Calculated properties

m-O<sub>2</sub>Zr, complex of a Sr-for-Zr substitution and a F-for-O substitution
functional: r2SCAN
remark: the host may rearrange around F_O–Sr_Zr(+1); the host may rearrange around Sr_Zr(0)
binding energy of the complex (F<sub>O</sub><sup>+</sup> + Sr<sub>Zr</sub><sup>0</sup> -> (F<sub>O</sub>–Sr<sub>Zr</sub>)<sup>+</sup>, positive = bound): 0.41 eV

GaN, complex of a Ga monovacancy and a Si-for-Ga substitution
functional: r2SCAN
binding energy of the complex (Si<sub>Ga</sub><sup>+</sup> + V<sub>Ga</sub><sup>0</sup> -> (Si<sub>Ga</sub>–V<sub>Ga</sub>)<sup>+</sup>, positive = bound): 0.31 eV
binding energy of the complex (Si<sub>Ga</sub><sup>+</sup> + V<sub>Ga</sub><sup>-</sup> -> (Si<sub>Ga</sub>–V<sub>Ga</sub>)<sup>0</sup>, positive = bound): 0.91 eV
binding energy of the complex (Si<sub>Ga</sub><sup>+</sup> + V<sub>Ga</sub><sup>2-</sup> -> (Si<sub>Ga</sub>–V<sub>Ga</sub>)<sup>-</sup>, positive = bound): 1.27 eV
binding energy of the complex (Si<sub>Ga</sub><sup>+</sup> + V<sub>Ga</sub><sup>3-</sup> -> (Si<sub>Ga</sub>–V<sub>Ga</sub>)<sup>2-</sup>, positive = bound): 1.62 eV

2H-MoS2 in P63/mmc, O on S's site next to Re on Mo's site
functional: HSE06
remark: the donor level of Re_Mo is probably too deep
binding energy of the complex (O<sub>S</sub><sup>0</sup> + Re<sub>Mo</sub><sup>+</sup> -> (O<sub>S</sub>–Re<sub>Mo</sub>)<sup>+</sup>, positive = bound): -0.19 eV
binding energy of the complex (O<sub>S</sub><sup>0</sup> + Re<sub>Mo</sub><sup>0</sup> -> (O<sub>S</sub>–Re<sub>Mo</sub>)<sup>0</sup>, positive = bound): -0.09 eV

alpha-Al<sub>2</sub>O<sub>3</sub> in R-3c, complex of a Zn-for-Al substitution and a La-for-Al substitution
functional: HSE06
remark: La_Al–Zn_Al(+3) may not be converged; the host may rearrange around La_Al–Zn_Al(+3)
binding energy of the complex (Fermi level at the valence band maximum, positive = bound): 0.17 eV

m-HfO<sub>2</sub>, complex of a N-for-O substitution and a Ca-for-Hf substitution
functional: r2SCAN
remark: the host may rearrange around Ca_Hf(0); the host may rearrange around N_O(+3)
binding energy of the complex (Ca<sub>Hf</sub><sup>0</sup> + N<sub>O</sub><sup>3+</sup> -> (Ca<sub>Hf</sub>–N<sub>O</sub>)<sup>3+</sup>, positive = bound): 2.55 eV

wurtzite ZnO in P63mc, vacancy of Zn next to a vacancy of Zn
functional: HSE06
remark: v_Zn–v_Zn(-4) may not be converged
binding energy of the complex (V<sub>Zn</sub><sup>2-</sup> + V<sub>Zn</sub><sup>2-</sup> -> (V<sub>Zn</sub>–V<sub>Zn</sub>)<sup>4-</sup>, positive = bound): -1.41 eV

AlN, complex of an Al monovacancy and a C-for-N substitution
functional: r2SCAN
remark: C_N–v_Al(+4) can rearrange into a lower defect; C_N–v_Al(+4) may not be converged; C_N–v_Al can rearrange into a lower defect; v_Al can rearrange into a lower defect
binding energy of the complex (C<sub>N</sub><sup>3+</sup> + V<sub>Al</sub><sup>+</sup> -> (C<sub>N</sub>–V<sub>Al</sub>)<sup>4+</sup>, positive = bound): 6.68 eV

zinc-blende InP in F-43m, P on In's site next to Se on P's site
functional: HSE06
binding energy of the complex (P<sub>In</sub><sup>+</sup> + Se<sub>P</sub><sup>+</sup> -> (P<sub>In</sub>–Se<sub>P</sub>)<sup>2+</sup>, positive = bound): -0.08 eV
binding energy of the complex (P<sub>In</sub><sup>0</sup> + Se<sub>P</sub><sup>+</sup> -> (P<sub>In</sub>–Se<sub>P</sub>)<sup>+</sup>, positive = bound): 0.82 eV

3C-CSi, complex of a P-for-Si substitution and a C-on-Si antisite defect
functional: r2SCAN
binding energy of the complex (C<sub>Si</sub><sup>0</sup> + P<sub>Si</sub><sup>+</sup> -> (C<sub>Si</sub>–P<sub>Si</sub>)<sup>+</sup>, positive = bound): 0.01 eV

α-OSn, complex of an Y-for-Sn substitution and an In-for-Sn substitution
functional: HSE06
binding energy of the complex (Fermi level at the valence band maximum, positive = bound): 0.42 eV
binding energy of the complex (Fermi level in the middle of the gap, positive = bound): 0.42 eV
binding energy of the complex (Fermi level at the conduction band minimum, positive = bound): 0.42 eV
binding energy of the complex (neutral defects, positive = bound): 1.03 eV

β-Ga<sub>2</sub>O<sub>3</sub>, complex of the H interstitial and a N-for-O substitution
functional: PBE0
binding energy of the complex (N<sub>O</sub><sup>2+</sup> + H<sub>i</sub><sup>+</sup> -> (N<sub>O</sub>–H<sub>i</sub>)<sup>3+</sup>, positive = bound): -0.56 eV
binding energy of the complex (N<sub>O</sub><sup>+</sup> + H<sub>i</sub><sup>+</sup> -> (N<sub>O</sub>–H<sub>i</sub>)<sup>2+</sup>, positive = bound): -0.22 eV
binding energy of the complex (N<sub>O</sub><sup>-</sup> + H<sub>i</sub><sup>+</sup> -> (N<sub>O</sub>–H<sub>i</sub>)<sup>0</sup>, positive = bound): 1.54 eV

Ge, complex of substitutional In and substitutional B
functional: HSE06
binding energy of the complex (B<sub>Ge</sub><sup>-</sup> + In<sub>Ge</sub><sup>-</sup> -> (B<sub>Ge</sub>–In<sub>Ge</sub>)<sup>2-</sup>, positive = bound): -0.15 eV

CaF2 in Fm-3m, O on F's site next to Y on Ca's site
functional: PBE0
remark: the host may rearrange around O_F–Y_Ca(-2); the host may rearrange around Y_Ca(-1)
binding energy of the complex (O<sub>F</sub><sup>-</sup> + Y<sub>Ca</sub><sup>-</sup> -> (O<sub>F</sub>–Y<sub>Ca</sub>)<sup>2-</sup>, positive = bound): 0.03 eV

beta-N<sub>4</sub>Si<sub>3</sub> in P6<sub>3</sub>/m, complex of a Ge-for-Si substitution and a B-for-Si substitution
functional: HSE06
binding energy of the complex (B<sub>Si</sub><sup>0</sup> + Ge<sub>Si</sub><sup>0</sup> -> (B<sub>Si</sub>–Ge<sub>Si</sub>)<sup>0</sup>, positive = bound): 0.16 eV
binding energy of the complex (B<sub>Si</sub><sup>-</sup> + Ge<sub>Si</sub><sup>0</sup> -> (B<sub>Si</sub>–Ge<sub>Si</sub>)<sup>-</sup>, positive = bound): 0.12 eV

ordered Hf<sub>0.5</sub>Zr<sub>0.5</sub>O<sub>2</sub> in Pc, complex of an Y-for-Zr substitution and a W-for-Hf substitution, chemically ordered alloy
functional: HSE06
remark: the host may rearrange around Y_Zr(+1)
binding energy of the complex (Fermi level at the host's own trapped hole's level, positive = bound): 0.17 eV

α-quartz O<sub>2</sub>Si in P3<sub>2</sub>21, complex of an O interstitial and a S-for-O substitution
functional: HSE06
binding energy of the complex (S<sub>O</sub><sup>+</sup> + O<sub>i</sub><sup>0</sup> -> (S<sub>O</sub>–O<sub>i</sub>)<sup>+</sup>, positive = bound): 3.55 eV
binding energy of the complex (S<sub>O</sub><sup>0</sup> + O<sub>i</sub><sup>0</sup> -> (S<sub>O</sub>–O<sub>i</sub>)<sup>0</sup>, positive = bound): 2.73 eV
binding energy of the complex (S<sub>O</sub><sup>0</sup> + O<sub>i</sub><sup>2-</sup> -> (S<sub>O</sub>–O<sub>i</sub>)<sup>2-</sup>, positive = bound): 0.95 eV